Computed values

Boltzmann equation in PET-MAD, on a structure that the potential relaxed and DFT didn't gives La2SO10Se2 [C2/c, monoclinic] (temperature: 300) a mean LTC at 300 K (phonon Boltzmann equation, machine-learned force field) of 0.87 W m-1 K-1, a phonon thermal conductivity in the direction of highest conductivity at 300 K from Boltzmann transport calculations with an ML potential of 1.01 W m-1 K-1, a smallest principal value of the MLIP-based BTE lattice thermal conductivity tensor at 300 K of 0.65 W m-1 K-1, a κ_L anisotropy (max/min) at 300 K from the phonon BTE with an ML potential of 1.56, an isotropic average of κ_l at 300 K in the absence of isotopic disorder (MLFF-based Boltzmann transport calculation) of 0.88 W m-1 K-1 and a MLIP-BTE average phonon linewidth normalized by frequency at 300 K of 7.27 %.